Calculated properties

Calculations on CuSO4·H2O [P-1] (at 300 K) with r2SCAN yield a lattice contribution to the thermal conductivity along b within one grain of size 100 nm of 1.8 W/mK and a grain-interior phonon thermal conductivity parallel to c at 100 nm grain size of 1.9 W/mK.
Calculations on PtBa₄O₆ [R3̄c] (600 K) with r2SCAN yield an intragranular κ_lat along the a axis (grain size 100 nm) of 1.3 W/mK, a lattice contribution to the thermal conductivity along b within one grain of size 100 nm of 1.3 W/mK and a grain-interior phonon thermal conductivity parallel to c at 100 nm grain size of 1.5 W/mK.
With r2SCAN, we obtain for Mn₂CaPN [Cmcm] (600 K) an intragranular κ_lat along the a axis (grain size 100 nm) of 4.0 W/mK, a lattice contribution to the thermal conductivity along b within one grain of size 100 nm of 3.5 W/mK and a grain-interior phonon thermal conductivity parallel to c at 100 nm grain size of 4.8 W/mK.
Calculations on AlSrSiN₃ [P2₁] (300 K) with r2SCAN yield an intragranular κ_lat along the a axis (grain size 100 nm) of 7.6 W/mK, a lattice contribution to the thermal conductivity along b within one grain of size 100 nm of 7.8 W/mK and a grain-interior phonon thermal conductivity parallel to c at 100 nm grain size of 7.2 W/mK.
Calculations on GaBa₂GeN [P2₁/m] (300 K) with r2SCAN+rVV10 yield an intragranular κ_lat along the a axis (grain size 100 nm) of 1.4 W/mK, a lattice contribution to the thermal conductivity along b within one grain of size 100 nm of 2.9 W/mK and a grain-interior phonon thermal conductivity parallel to c at 100 nm grain size of 1.3 W/mK.
Calculations on strontium nitride bromide [R3̄m] (300 K) with r2SCAN yield an intragranular κ_lat along the a axis (grain size 100 nm) of 3.5 W/mK, a lattice contribution to the thermal conductivity along b within one grain of size 100 nm of 3.5 W/mK and a grain-interior phonon thermal conductivity parallel to c at 100 nm grain size of 1.9 W/mK.
With r2SCAN, we obtain for GaBaAsO [P6₃mc] (600 K) an intragranular κ_lat along the a axis (grain size 100 nm) of 2.8 W/mK, a lattice contribution to the thermal conductivity along b within one grain of size 100 nm of 2.8 W/mK and a grain-interior phonon thermal conductivity parallel to c at 100 nm grain size of 1.3 W/mK.
Calculations on SrCr4Se8 [R-3m] (at 600 K) with r2SCAN+rVV10 (remark: metallic, and in good metals electrons carry most of the heat; the lattice part leaves out scattering by electrons, so may be too high) yield an intragranular κ_lat along the a axis (grain size 100 nm) of 1.4 W/mK, a lattice contribution to the thermal conductivity along b within one grain of size 100 nm of 1.4 W/mK and a grain-interior phonon thermal conductivity parallel to c at 100 nm grain size of 0.42 W/mK.
With r2SCAN+U, we obtain for SnMn₂CaO₆ [R3] (300 K) an intragranular κ_lat along the a axis (grain size 100 nm) of 5.0 W/mK, a lattice contribution to the thermal conductivity along b within one grain of size 100 nm of 5.0 W/mK and a grain-interior phonon thermal conductivity parallel to c at 100 nm grain size of 3.8 W/mK.
With r2SCAN+rVV10, we obtain for LuCsS₂ [P6₃/mmc] (600 K) an intragranular κ_lat along the a axis (grain size 100 nm) of 1.9 W/mK, a lattice contribution to the thermal conductivity along b within one grain of size 100 nm of 1.9 W/mK and a grain-interior phonon thermal conductivity parallel to c at 100 nm grain size of 1.0 W/mK.
Calculations on Al₄ZnAs₄Se [R3m] (600 K) with r2SCAN yield an intragranular κ_lat along the a axis (grain size 100 nm) of 7.7 W/mK, a lattice contribution to the thermal conductivity along b within one grain of size 100 nm of 7.7 W/mK and a grain-interior phonon thermal conductivity parallel to c at 100 nm grain size of 2.8 W/mK.
Calculations on In₂SbP [I4̄2d] (600 K) with r2SCAN+rVV10 yield an intragranular κ_lat along the a axis (grain size 100 nm) of 2.7 W/mK, a lattice contribution to the thermal conductivity along b within one grain of size 100 nm of 2.7 W/mK and a grain-interior phonon thermal conductivity parallel to c at 100 nm grain size of 2.4 W/mK.
With r2SCAN+U, we obtain for CoSO4 [Cmcm] (at 600 K) an intragranular κ_lat along the a axis (grain size 100 nm) of 3.6 W/mK, a lattice contribution to the thermal conductivity along b within one grain of size 100 nm of 2.4 W/mK and a grain-interior phonon thermal conductivity parallel to c at 100 nm grain size of 2.6 W/mK.
With r2SCAN+U, we obtain for V₂Co₂MgO₈ [C2/m] (600 K) an intragranular κ_lat along the a axis (grain size 100 nm) of 3.0 W/mK, a lattice contribution to the thermal conductivity along b within one grain of size 100 nm of 2.9 W/mK and a grain-interior phonon thermal conductivity parallel to c at 100 nm grain size of 3.2 W/mK.
Calculations on RuNiSbO₆ [P3̄1c] (600 K) with r2SCAN+U yield an intragranular κ_lat along the a axis (grain size 100 nm) of 4.1 W/mK, a lattice contribution to the thermal conductivity along b within one grain of size 100 nm of 4.1 W/mK and a grain-interior phonon thermal conductivity parallel to c at 100 nm grain size of 2.9 W/mK.
With r2SCAN, we obtain for RuCa₃O₆ [R3̄] (300 K) (remark: metallic, and in good metals electrons carry most of the heat; the lattice part leaves out scattering by electrons, so may be too high) an intragranular κ_lat along the a axis (grain size 100 nm) of 4.3 W/mK, a lattice contribution to the thermal conductivity along b within one grain of size 100 nm of 4.3 W/mK and a grain-interior phonon thermal conductivity parallel to c at 100 nm grain size of 3.5 W/mK.
Calculations on Co₃YO₆ [C2/m] (600 K) with r2SCAN+U yield an intragranular κ_lat along the a axis (grain size 100 nm) of 16 W/mK, a lattice contribution to the thermal conductivity along b within one grain of size 100 nm of 13 W/mK and a grain-interior phonon thermal conductivity parallel to c at 100 nm grain size of 5.6 W/mK.
Calculations on Co₃MgBiO₈ [R3̄m] (600 K) with r2SCAN+U yield an intragranular κ_lat along the a axis (grain size 100 nm) of 7.9 W/mK, a lattice contribution to the thermal conductivity along b within one grain of size 100 nm of 7.9 W/mK and a grain-interior phonon thermal conductivity parallel to c at 100 nm grain size of 4.7 W/mK.
Calculations on copper(II) hexafluorozirconate [P1̄] (300 K) with r2SCAN yield an intragranular κ_lat along the a axis (grain size 100 nm) of 2.1 W/mK, a lattice contribution to the thermal conductivity along b within one grain of size 100 nm of 1.7 W/mK and a grain-interior phonon thermal conductivity parallel to c at 100 nm grain size of 2.5 W/mK.
With r2SCAN, we obtain for rhombohedral lanthanum oxyfluoride [R3̄m] (300 K) an intragranular κ_lat along the a axis (grain size 100 nm) of 5.7 W/mK, a lattice contribution to the thermal conductivity along b within one grain of size 100 nm of 5.7 W/mK and a grain-interior phonon thermal conductivity parallel to c at 100 nm grain size of 3.4 W/mK.
Calculations on GaSiTe [R3̄m] (300 K) with r2SCAN+rVV10 yield an intragranular κ_lat along the a axis (grain size 100 nm) of 15 W/mK, a lattice contribution to the thermal conductivity along b within one grain of size 100 nm of 15 W/mK and a grain-interior phonon thermal conductivity parallel to c at 100 nm grain size of 0.95 W/mK.
With r2SCAN+rVV10, we obtain for Ga₂TeSeS [Cc] (300 K) an intragranular κ_lat along the a axis (grain size 100 nm) of 2.5 W/mK, a lattice contribution to the thermal conductivity along b within one grain of size 100 nm of 2.0 W/mK and a grain-interior phonon thermal conductivity parallel to c at 100 nm grain size of 3.3 W/mK.
Calculations on BaInP [Pnma] (at 600 K) with r2SCAN+rVV10 yield an intragranular κ_lat along the a axis (grain size 100 nm) of 1.0 W/mK, a lattice contribution to the thermal conductivity along b within one grain of size 100 nm of 1.5 W/mK and a grain-interior phonon thermal conductivity parallel to c at 100 nm grain size of 1.1 W/mK.
With r2SCAN, we obtain for Tl₂Te₃O₇ [P1̄] (300 K) an intragranular κ_lat along the a axis (grain size 100 nm) of 0.79 W/mK, a lattice contribution to the thermal conductivity along b within one grain of size 100 nm of 0.57 W/mK and a grain-interior phonon thermal conductivity parallel to c at 100 nm grain size of 0.47 W/mK.
With r2SCAN, we obtain for Th₂FeS₅ [C2/c] (300 K) an intragranular κ_lat along the a axis (grain size 100 nm) of 1.5 W/mK, a lattice contribution to the thermal conductivity along b within one grain of size 100 nm of 1.2 W/mK and a grain-interior phonon thermal conductivity parallel to c at 100 nm grain size of 1.6 W/mK.
With r2SCAN, we obtain for Al2WO6 [P42/mnm] (at 600 K) an intragranular κ_lat along the a axis (grain size 100 nm) of 5.0 W/mK, a lattice contribution to the thermal conductivity along b within one grain of size 100 nm of 5.0 W/mK and a grain-interior phonon thermal conductivity parallel to c at 100 nm grain size of 4.4 W/mK.
With r2SCAN, we obtain for tetragonal CuSrO₂ (300 K) an intragranular κ_lat along the a axis (grain size 100 nm) of 8.2 W/mK, a lattice contribution to the thermal conductivity along b within one grain of size 100 nm of 8.2 W/mK and a grain-interior phonon thermal conductivity parallel to c at 100 nm grain size of 4.7 W/mK.
Calculations on Mn₃YBa₄O₁₂ [R3̄m] (300 K) with r2SCAN+U yield an intragranular κ_lat along the a axis (grain size 100 nm) of 1.7 W/mK, a lattice contribution to the thermal conductivity along b within one grain of size 100 nm of 1.7 W/mK and a grain-interior phonon thermal conductivity parallel to c at 100 nm grain size of 1.9 W/mK.
Calculations on P [P-3m1] (at 600 K) with r2SCAN+rVV10 yield an intragranular κ_lat along the a axis (grain size 100 nm) of 28 W/mK, a lattice contribution to the thermal conductivity along b within one grain of size 100 nm of 28 W/mK and a grain-interior phonon thermal conductivity parallel to c at 100 nm grain size of 1.5 W/mK.
Calculations on SrLiN [P4₂/mmc] (600 K) with r2SCAN yield an intragranular κ_lat along the a axis (grain size 100 nm) of 5.6 W/mK, a lattice contribution to the thermal conductivity along b within one grain of size 100 nm of 5.6 W/mK and a grain-interior phonon thermal conductivity parallel to c at 100 nm grain size of 3.0 W/mK.
Calculations on VYO₃ [P6₃cm] (300 K) with r2SCAN+U yield an intragranular κ_lat along the a axis (grain size 100 nm) of 5.9 W/mK, a lattice contribution to the thermal conductivity along b within one grain of size 100 nm of 5.9 W/mK and a grain-interior phonon thermal conductivity parallel to c at 100 nm grain size of 6.7 W/mK.
With r2SCAN+U, we obtain for praseodymium chromite [Pnma] (300 K) an intragranular κ_lat along the a axis (grain size 100 nm) of 4.2 W/mK, a lattice contribution to the thermal conductivity along b within one grain of size 100 nm of 4.2 W/mK and a grain-interior phonon thermal conductivity parallel to c at 100 nm grain size of 4.4 W/mK.